DFT results

Heusler ScNi2Sn was studied in r²SCAN, where its elastic shear modulus equals 58.7 GPa, its modulus of elasticity equals 155 GPa, its Poisson ratio equals 0.32, its mass per unit volume equals 7.80 g/cc, its bulk modulus of elasticity equals 142 GPa and its AU equals 0.73. Within r²SCAN, LaCo2B2N [I4/mmm, #139] is found to have an elastic shear modulus of 90.0 GPa, a modulus of elasticity of 236 GPa, a Poisson ratio of 0.31, a mass per unit volume of 7.34 g/cc, a bulk modulus of elasticity of 205 GPa and an AU of 0.45. Heusler Ni2MnSn was studied in r²SCAN, where its elastic shear modulus equals 47 GPa and its modulus of elasticity equals 128 GPa. Within r²SCAN, Co2Ta9S6 [P-62m] is found to have an elastic shear modulus of 60.0 GPa, a modulus of elasticity of 157 GPa, a Poisson ratio of 0.31, a mass per unit volume of 10.6 g/cc, a bulk modulus of elasticity of 138 GPa and an AU of 0.20. Within r²SCAN, Hf3NbCo8 [R3m, #160] is found to have an elastic shear modulus of 87 GPa and a modulus of elasticity of 227 GPa. Sr2NiHfO6 [Fm-3m] was studied in r²SCAN+U, where its elastic shear modulus equals 114 GPa, its modulus of elasticity equals 282 GPa, its Poisson ratio equals 0.24, its mass per unit volume equals 7.06 g/cc, its bulk modulus of elasticity equals 180 GPa and its AU equals 0.12. Within r²SCAN, Mg2MnAl3 [Cmcm, #63] is found to have an elastic shear modulus of 56.8 GPa, a modulus of elasticity of 134 GPa, a Poisson ratio of 0.18, a mass per unit volume of 2.97 g/cc, a bulk modulus of elasticity of 70.5 GPa and an AU of 0.08. ZrTi2C3 [P-3m1, #164] was studied in r²SCAN, where its elastic shear modulus equals 178 GPa and its modulus of elasticity equals 431 GPa. MnN2 [Pa-3, #205] was studied in r²SCAN, where its elastic shear modulus equals 160 GPa and its modulus of elasticity equals 377 GPa. Within r²SCAN+rVV10, SrCaCu2 [R3m, #160] is found to have an elastic shear modulus of 12.8 GPa, a modulus of elasticity of 33.5 GPa, a Poisson ratio of 0.31, a mass per unit volume of 3.74 g/cc, a bulk modulus of elasticity of 27.7 GPa and an AU of 1.2. Ta3B2P [P63/mmc, #194] was studied in r²SCAN, where its elastic shear modulus equals 162 GPa, its modulus of elasticity equals 397 GPa, its Poisson ratio equals 0.22, its mass per unit volume equals 12.4 g/cc, its bulk modulus of elasticity equals 239 GPa and its AU equals 0.38. Within r²SCAN, Sc8Si3Te4S [R-3m] is found to have an elastic shear modulus of 49.2 GPa, a modulus of elasticity of 121 GPa, a Poisson ratio of 0.23, a mass per unit volume of 4.51 g/cc, a bulk modulus of elasticity of 75.0 GPa and an AU of 0.42. CaCu2S2 [I41/amd] was studied in r²SCAN, where its elastic shear modulus equals 20.9 GPa, its modulus of elasticity equals 55.2 GPa, its Poisson ratio equals 0.32, its mass per unit volume equals 3.90 g/cc, its bulk modulus of elasticity equals 47.3 GPa and its AU equals 0.75. Ga2Sn2S5 [Pna21, #33] was studied in r²SCAN, where its elastic shear modulus equals 17 GPa and its modulus of elasticity equals 42 GPa. Zn4TeSe3 [P-43m, #215] was studied in r²SCAN+rVV10, where its elastic shear modulus equals 28 GPa and its modulus of elasticity equals 74 GPa. Within r²SCAN, YZr5 [Amm2] is found to have an elastic shear modulus of 43.2 GPa, a modulus of elasticity of 110 GPa, a Poisson ratio of 0.28, a mass per unit volume of 6.11 g/cc, a bulk modulus of elasticity of 81.8 GPa and an AU of 0.10. Ca2Au2In3 [C2/m, #12] was studied in r²SCAN, where its elastic shear modulus equals 24.2 GPa, its modulus of elasticity equals 64.1 GPa, its Poisson ratio equals 0.32, its mass per unit volume equals 8.02 g/cc, its bulk modulus of elasticity equals 60.0 GPa and its AU equals 0.32. La2MoO5 [P4/m] was studied in r²SCAN+U, where its elastic shear modulus equals 49.8 GPa, its modulus of elasticity equals 133 GPa, its Poisson ratio equals 0.33, its mass per unit volume equals 6.14 g/cc, its bulk modulus of elasticity equals 130 GPa and its AU equals 0.17. Within r²SCAN, lanthanum oxycarbonate [Ama2, #40] is found to have an elastic shear modulus of 44.2 GPa, a modulus of elasticity of 118 GPa, a Poisson ratio of 0.33, a mass per unit volume of 5.33 g/cc, a bulk modulus of elasticity of 112 GPa and an AU of 0.51. Within r²SCAN, Ba4NiRe2O12 [R3m, #160] is found to have an elastic shear modulus of 43 GPa and a modulus of elasticity of 113 GPa. Within r²SCAN+rVV10, NOF3 [R3m] is found to have an elastic shear modulus of 3 GPa and a modulus of elasticity of 7 GPa. Within r²SCAN, TiV5C4 [C2/m, #12] is found to have an elastic shear modulus of 114 GPa, a modulus of elasticity of 293 GPa, a Poisson ratio of 0.29, a mass per unit volume of 5.55 g/cc, a bulk modulus of elasticity of 231 GPa and an AU of 1.1. Within r²SCAN, Ca2Pt3O8 [R-3m, #166] is found to have an elastic shear modulus of 47 GPa and a modulus of elasticity of 126 GPa. LiInSi2O6 clinopyroxene was studied in r²SCAN, where its elastic shear modulus equals 62.1 GPa, its modulus of elasticity equals 157 GPa, its Poisson ratio equals 0.27, its mass per unit volume equals 4.03 g/cc, its bulk modulus of elasticity equals 109 GPa and its AU equals 0.65. Within r²SCAN, NbWIr6 [P-6m2, #187] is found to have an elastic shear modulus of 206 GPa, a modulus of elasticity of 519 GPa, a Poisson ratio of 0.26, a mass per unit volume of 20.3 g/cc, a bulk modulus of elasticity of 360 GPa and an AU of 0.07. Within r²SCAN, Hf3NbO [Pm-3m] is found to have an elastic shear modulus of 80.6 GPa, a modulus of elasticity of 207 GPa, a Poisson ratio of 0.29, a mass per unit volume of 12.2 g/cc, a bulk modulus of elasticity of 162 GPa and an AU of 0.60. Sc8CO4N3 [R-3m] was studied in r²SCAN, where its elastic shear modulus equals 142 GPa, its modulus of elasticity equals 343 GPa, its Poisson ratio equals 0.20, its mass per unit volume equals 4.37 g/cc, its bulk modulus of elasticity equals 194 GPa and its AU equals 0.01. LaFeO2(O2) [P-1] was studied in r²SCAN+U, where its elastic shear modulus equals 45.0 GPa, its modulus of elasticity equals 119 GPa, its Poisson ratio equals 0.33, its mass per unit volume equals 5.52 g/cc, its bulk modulus of elasticity equals 111 GPa and its AU equals 1.1. Within r²SCAN, SrNiIn4 [Cmcm, #63] is found to have an elastic shear modulus of 32 GPa and a modulus of elasticity of 81 GPa. GeS [P63mc] was studied in r²SCAN+rVV10, where its elastic shear modulus equals 15.7 GPa, its modulus of elasticity equals 39.3 GPa, its Poisson ratio equals 0.25, its mass per unit volume equals 3.70 g/cc, its bulk modulus of elasticity equals 17.4 GPa and its AU equals 3.8. Measurements on GeS (alpha-SnS type, Pnma) find a bulk modulus of 40.7 GPa. Measurements on GeS (amorphous) find a density of 3.31 g/cm³. Within r²SCAN, LaAuZn [P-6m2, #187] is found to have an elastic shear modulus of 16.6 GPa, a modulus of elasticity of 46.1 GPa, a Poisson ratio of 0.39, a mass per unit volume of 9.51 g/cc, a bulk modulus of elasticity of 63.5 GPa and an AU of 0.49. Within r²SCAN, TiTaB2 [P21/m] is found to have an elastic shear modulus of 213 GPa and a modulus of elasticity of 500 GPa.